Computed values

At the DFT-r2SCAN level, GdPb8Ge (space group Cmcm) shows a mass per unit volume of 10.61 g/cm^3, an E_compound − E_competing phases of 34 meV per atom, a cohesion energy of 3.19 eV/atom and a density of states at the Fermi energy of 0.51 per eV per atom.
Measurements on Co2P (Pnma) find a formation enthalpy of -45 kcal/mol, or -0.65 eV/atom (298 K). At the DFT-PBEsol level, cubic dicobalt phosphide (space group Fm-3m) shows a formation energy of -0.66 eV/atom.
According to DFT-PBEsol, trigonal RhCu (space group P3m1) has a cell volume per atom of 12.6 A^3/atom.
At the DFT-PBEsol level, monoclinic GaAl2P2As (space group Cm) (remark: without LO-TO splitting) shows a highest phonon wavenumber at q = 0 (without LO–TO splitting) of 437 cm^-1.